compound & space group & system & theory & remark & result & experimental value \\
\hline
Cu3Ni3Se8 & R-3m & - & r²SCAN + spin-orbit coupling & - & spin magnetization 0.08 T & - \\
VNi20Al2B6 & F-43m & - & DFT (r2SCAN) & - & formation enthalpy -0.36 eV atom⁻¹ & - \\
P-3m1 SiTe2(0001) on Pmc21 AlGaN2(010) [wurtzite (10-10)], fit 2 & - & - & r²SCAN+rVV10 & this method failed a lab check: work of separation & work of separation W_sep 0.461 J m-2 & - \\
ordered AlSb0.5As0.5 & P-4m2, No. 115 & Sb(Al) & DD-RSH-CAM & - & relaxation energy for electron capture in charge state +2 0.23 eV; mean energy of the phonons coupled to electron capture by a center of charge +2 26 meV; emission linewidth at 300 K for electron capture by the +2 charge state 0.27 eV & - \\
La4Ba3O9 & R3, No. 146 & - & DFT (r2SCAN) & signs depend on the cell's orientation & ionic part of the EO coefficient r11 2.91 pm/V; ionic part of the EO coefficient r33 -2.53 pm/V; ionic part of the EO coefficient r22 1.28 pm/V; ionic part of the EO coefficient r13 -0.86 pm/V; ionic part of the EO coefficient r51 -0.42 pm/V; ionic part of the EO coefficient r41 0.10 pm/V & - \\
Sn4Ag2Ba3 & C2/m, No. 12 & - & DFT (r2SCAN) & - & number of electrons in occupied 5p states per Ba atom 6.0; barycentre of the filled part of the Ba 5p band referenced to the Fermi energy -13.85 eV; number of electrons in occupied 4d states per Ag atom 9.8; barycentre of the filled part of the Ag 4d band referenced to the Fermi energy -4.81 eV; number of electrons in occupied 5s states per Sn atom 1.6; barycentre of the filled part of the Sn 5s band referenced to the Fermi energy -7.15 eV & - \\
PtPdMgY & F-43m, No. 216 & - & DFT (r2SCAN) & - & absorption cross section per unit volume of a small sphere in water from 400 to 700 nm 37 μm²/μm³; absorption cross section per unit volume of a small sphere in water from 700 to 1350 nm 3.7 μm²/μm³ & - \\
Tl3ScSb2S6 & C2/m & - & r²SCAN+rVV10 & - & mean Bader basin volume V_Bader of Tl 28.6 Å³; mean Bader basin volume V_Bader of Sc 10.5 Å³; mean Bader basin volume V_Bader of Sb 19.8 Å³; mean Bader basin volume V_Bader of S 26.6 Å³ & - \\
InAuNb6 & Pm-3, No. 200 & - & DFT (r2SCAN) & - & ε2^inter(0.5 eV) 96; ε2^inter(0.75 eV) 65; ε2^inter(1 eV) 56; ε2^inter(1.25 eV) 46; ε2^inter(1.5 eV) 38; ε2^inter(2 eV) 32 & - \\
ordered Hf0.5Ti0.5SeTe & P-3m1, No. 164 & - & rVV10 & - & C33 48.42 GPa; C44 14.72 GPa; Poisson's ratio (Hill) 0.242 & - \\
ordered KIn0.5Al0.5Se2 & I-4, No. 82 & - & r²SCAN+rVV10 & - & convex hull distance ΔE_hull 50 meV atom⁻¹; cohesive energy (E_coh) 3.56 eV atom⁻¹; crystal density 3.74 g cm⁻³ & - \\
C15H10KNO5 & P21, No. 4 & - & r²SCAN+rVV10 & - & convex hull distance ΔE_hull 175 meV atom⁻¹; cohesive energy (E_coh) 5.38 eV atom⁻¹; crystal density 1.74 g cm⁻³ & - \\
Ru3V & I4/mmm, No. 139 & - & DFT (PBEsol) & - & mean density of states in a window of roughly ±0.2 eV centred on EF 1.101 states/eV per atom; Fermi velocity averaged over the Fermi surface 4.266 10⁵ m/s & - \\
SnPtS4 & P2/m & - & LDA (VWN) & - & reciprocal of the direction-averaged inverse hole effective mass 0.882 m₀ & - \\
CoFeTiSc & F-43m, No. 216 & - & DFT (r2SCAN) & - & modulus of rigidity 72 GPa; Young's modulus 181 GPa & - \\
TbSF & P4/nmm, No. 129 & - & r²SCAN + spin-orbit coupling & - & σaa/τ at zero doping and T = 900 K 0.00034 ×10¹⁸ per Ω m s; relaxation-time-normalized electrical conductivity of the undoped crystal parallel to the c axis at 900 K 9.1e-05 ×10¹⁸ per Ω m s & - \\
(10-10) CuHf6Te2 surface & P-62m, No. 189 & 6.5 Å thick layer & DFT (r2SCAN) & - & average nearest-neighbor distance 2.756 Å; slab thickness between the outermost nuclei 4.599 Å; shortest interatomic distance 2.564 Å & - \\
(110) Ir8Nb surface & I4/mmm, No. 139 & 11.6 Å thick layer & DFT (LDA) & - & mean density of states in a window of roughly ±0.2 eV centred on EF 1.139 states/eV per atom & - \\
(001) Bi3TlTe2I6 surface & P-1, No. 2 & - & r²SCAN+rVV10 & - & valence band maximum below the vacuum level 5.96 eV & - \\
cubic SrF2 & Fm-3m, No. 225 & absolute temperature 300 K & DFT (r2SCAN) & - & lattice thermal conductivity κL 10 W/m-K; lattice thermal conductivity without isotope scattering 10 W/m-K; lattice thermal conductivity including grain-boundary scattering (100 nm grains) 6.9 W/m-K; thermal diffusivity due to phonons 4.4 mm²/s; constant-volume heat capacity 2.32 MJ/(m³ K); specific-heat-weighted anharmonic phonon linewidth in percent of frequency 2.2 & thermal conductivity 8.07 W/(m K) (single crystal, 300 K) \\
ordered Cd0.2Mg0.8S0.4Se0.6 & Imm2, No. 44 & - & PET-MAD-S 1.6 (machine-learned potential) & - & lowest zone-center optical phonon frequency (negative if imaginary) 45.85 1/cm & - \\
La2Ge2Bi & Cmmm & - & r²SCAN+rVV10 & - & number of electrons in occupied 5d states per La atom 2.1; number of electrons in occupied 4f states per La atom 0.2; barycentre of the filled part of the La 4f band referenced to the Fermi energy -1.60 eV; number of electrons in occupied 4s states per Ge atom 1.3; barycentre of the filled part of the Ge 4s band referenced to the Fermi energy -8.73 eV; number of electrons in occupied 4p states per Ge atom 2.7 & - \\
wurtzite AlN & - & V(Al)-C(N) & DFT (r2SCAN) & C_N–v_Al(+2) can rearrange into a lower defect; C_N–v_Al(+2) may not be converged; C_N–v_Al can rearrange into a lower defect & (-2/+2) thermodynamic transition level above the valence band edge 1.91 eV & - \\
TiCu4Se4 & P-43m, No. 215 & - & hybrid DFT (HSE06) & - & cell volume per atom 20.2 A^3/atom & - \\
Ti8Si & I4/mmm, No. 139 & - & TM & - & mean density of states in a window of roughly ±0.2 eV centred on EF 1.230 states/eV per atom & - \\
Be2Lu3Si3 & Cmcm, No. 63 & - & hybrid DFT (HSE06) & - & K_HSE06 97 GPa; shear modulus (HSE06) 73 GPa; E (HSE06) 175 GPa & - \\
Ca2SiF8 & C2/m, No. 12 & absolute temperature 600 K & DFT (r2SCAN) & - & median mean free path of heat-carrying phonons 3.3 nm; v_median of heat-carrying phonons 3.1 km/s; median relaxation time of heat-carrying phonons 0.94 ps & - \\
NaLi2Bi3S6 & C2/m & - & r²SCAN + spin-orbit coupling & - & r2SCAN band gap with spin-orbit coupling 1.13 eV & - \\
junction between Pb0.5Ca0.5SnO3 and CaSnO3 grown on TbScO3(001) & - & - & a dielectric-dependent hybrid + spin-orbit coupling & - & valence band offset (Pb0.5Ca0.5SnO3 relative to CaSnO3) 1.57 eV; theoretical bandgap of Pb0.5Ca0.5SnO3 3.46 eV; theoretical bandgap of CaSnO3 5.01 eV & - \\
C28H28P6 & P-1 & - & hybrid DFT (HSE06) & - & theoretical smallest direct gap 3.90 eV; bandgap calculated with spin–orbit coupling (SOC) 3.88 eV & - \\
Pd8Fe3 & C2/m, No. 12 & - & SevenNet-l3i5 (machine-learned potential) & - & K0 152 GPa & - \\
Np2CdRb3O9 & P-3m1, No. 164 & - & r²SCAN shifted to the HSE06 gap & - & refractive index perpendicular to the c axis at 589 nm 2.17; real part of the refractive index for E ∥ c at 589 nm 2.19 & - \\